First-principles data

Crystal, Symmetry, Functional, Result
AgAs2LiSr2, #187, r2SCAN+rVV10, density 5.07 g/cm³; energy above competing phases 4 meV/atom; cohesive energy 3.53 eV/atom
skutterudite EuRu4Sb12, -, DFT (r2SCAN), density 8.22 g/cm³; energy above competing phases -15 meV/atom; cohesive energy 3.77 eV/atom; states at Fermi level 0.57 per eV per atom
Co5Pd, #129, DFT (r2SCAN), density 9.51 g/cm³; cohesive energy 4.62 eV/atom; states at Fermi level 0.89 per eV per atom
double perovskite La2MgO6Rh, -, DFT-PBE, density 6.60 g/cm³; energy above competing phases -30 meV/atom; cohesive energy 5.96 eV/atom; states at Fermi level 0.62 per eV per atom